Simulation summary

## Ca1 F4 Sr1 (space group R-3m, rhombohedral)
r²SCAN results
highest infrared-active longitudinal optical mode frequency: 443 cm⁻¹

## Cd1 Te2 Zn1 (space group R3m, rhombohedral)
r2SCAN and r2SCAN+rVV10 results
highest infrared-active longitudinal optical mode frequency: 195 cm⁻¹

## AgHf2TeO8 (space group Cmmm)
r2SCAN and HSE06 results
highest infrared-active longitudinal optical mode frequency: 810 cm⁻¹

## Ag2 F5 Pd1 (space group Immm, orthorhombic)
r2SCAN and HSE06 results
highest infrared-active longitudinal optical mode frequency: 568 cm⁻¹

## Mg1 N4 Ta2 (space group Cmcm, orthorhombic)
r²SCAN results
highest infrared-active longitudinal optical mode frequency: 874 cm⁻¹

## La3 O6 Sc1 (space group R-3, rhombohedral)
r²SCAN results
highest infrared-active longitudinal optical mode frequency: 582 cm⁻¹

## C2 Ho1 K1 O6 (space group C2/c, monoclinic)
r²SCAN results
highest infrared-active longitudinal optical mode frequency: 1660 cm⁻¹

## O1 Sr1 Te1 Zn1 (space group P63mc, hexagonal)
r²SCAN results
highest infrared-active longitudinal optical mode frequency: 583 cm⁻¹

## Cr1 In2 O6 V1 (space group R3, rhombohedral)
r2SCAN+U and HSE06 results
highest infrared-active longitudinal optical mode frequency: 684 cm⁻¹

## Lu2O2(O2) (space group C2/m)
r²SCAN results
highest infrared-active longitudinal optical mode frequency: 583 cm⁻¹

## Ba1 Mg2 O7 Si2 (space group C2/c, monoclinic)
r²SCAN results
highest infrared-active longitudinal optical mode frequency: 1059 cm⁻¹

## Ag1 Ba1 Se1 Te2 Y1 (space group Cmcm, orthorhombic)
r2SCAN and r2SCAN+rVV10 results
highest infrared-active longitudinal optical mode frequency: 192 cm⁻¹

## Cr1 F2 O8 P2 V1 (space group P-1, triclinic)
r2SCAN+U and HSE06 results
highest infrared-active longitudinal optical mode frequency: 1243 cm⁻¹

## CaVSb2O8 (space group Cmmm)
r2SCAN+U and HSE06 results
highest infrared-active longitudinal optical mode frequency: 858 cm⁻¹

## La3ONS2 (space group C2/m)
r²SCAN results
highest infrared-active longitudinal optical mode frequency: 600 cm⁻¹

## Hf1 S6 Zr2 (space group C2/m, monoclinic)
r2SCAN and r2SCAN+rVV10 results
highest infrared-active longitudinal optical mode frequency: 345 cm⁻¹

## F6 Fe1 V1 (space group R-3, rhombohedral)
r2SCAN+U and HSE06 results
highest infrared-active longitudinal optical mode frequency: 675 cm⁻¹

## Bi1 O1 P1 Sr4 (space group I4mm, tetragonal)
r2SCAN and r2SCAN+rVV10 results
highest infrared-active longitudinal optical mode frequency: 366 cm⁻¹

## BaPdF4 (space group I4/mcm)
r²SCAN results
highest infrared-active longitudinal optical mode frequency: 557 cm⁻¹

## Ca1 O4 V2 (space group P21/c, monoclinic)
r2SCAN+U and HSE06 results
highest infrared-active longitudinal optical mode frequency: 728 cm⁻¹

## Mg1 O2 (space group Pa-3, cubic)
r²SCAN results
highest infrared-active longitudinal optical mode frequency: 599 cm⁻¹

## K2Cu3Ge5O14 (space group P-1)
r2SCAN and HSE06 results
highest infrared-active longitudinal optical mode frequency: 927 cm⁻¹

## Pb(OH)I (space group Pnma)
r²SCAN results
highest infrared-active longitudinal optical mode frequency: 3724 cm⁻¹

## Ca6 Te5 (space group C2/m, monoclinic)
r2SCAN and r2SCAN+rVV10 results
highest infrared-active longitudinal optical mode frequency: 211 cm⁻¹

## Al2 F16 Sr5 (space group Ccce, orthorhombic)
r²SCAN results
remark: has imaginary modes
highest infrared-active longitudinal optical mode frequency: 685 cm⁻¹

## Ga1 O4 V1 Zn1 (space group C2/m, monoclinic)
r2SCAN+U and HSE06 results
highest infrared-active longitudinal optical mode frequency: 703 cm⁻¹

## Pr1 Rb1 Se2 (space group R-3m, rhombohedral)
r2SCAN and r2SCAN+rVV10 results
highest infrared-active longitudinal optical mode frequency: 198 cm⁻¹

## K1 O12 P4 Tb1 (space group P21, monoclinic)
r²SCAN results
highest infrared-active longitudinal optical mode frequency: 1337 cm⁻¹

## Fe5 O8 (space group C2/m, monoclinic)
r2SCAN+U and HSE06 results
highest infrared-active longitudinal optical mode frequency: 767 cm⁻¹

## Ca6 S5 (space group C2/m, monoclinic)
r2SCAN and r2SCAN+rVV10 results
highest infrared-active longitudinal optical mode frequency: 325 cm⁻¹

## As1 La3 S6 (space group Cmc21, orthorhombic)
r2SCAN and r2SCAN+rVV10 results
highest infrared-active longitudinal optical mode frequency: 366 cm⁻¹

## As2 Ga2 Sr1 (space group P2/m, monoclinic)
r²SCAN results
highest infrared-active longitudinal optical mode frequency: 281 cm⁻¹